compound; symmetry; theory; result
Mg2CuGa6; C2/m; r2SCAN meta-GGA; (ρλ)_max (worst transport axis) 13.2 ×10⁻¹⁶ Ω m²
ZrCoGa5; P4/mmm; r2SCAN meta-GGA; (ρλ)_max (worst transport axis) 29.6 ×10⁻¹⁶ Ω m²
CaMg2In9; P4/mmm; r2SCAN meta-GGA; (ρλ)_max (worst transport axis) 12.6 ×10⁻¹⁶ Ω m²
V6Ga5; P63/mmc; r2SCAN meta-GGA; "(ρλ)_max (worst transport axis) 33.7 ×10⁻¹⁶ Ω m²; degree of spin polarization of the current 14 %"
Y7PtS5; Cmcm; r2SCAN meta-GGA; (ρλ)_max (worst transport axis) 45.0 ×10⁻¹⁶ Ω m²
LaYPdPt; Amm2; r2SCAN meta-GGA; (ρλ)_max (worst transport axis) 20.5 ×10⁻¹⁶ Ω m²
NbMn2Rh3; Cmmm; r2SCAN meta-GGA; "(ρλ)_max (worst transport axis) 27.7 ×10⁻¹⁶ Ω m²; degree of spin polarization of the current 9 %"
Ti4SnC2Te; P-6m2; r2SCAN meta-GGA; (ρλ)_max (worst transport axis) 48.2 ×10⁻¹⁶ Ω m²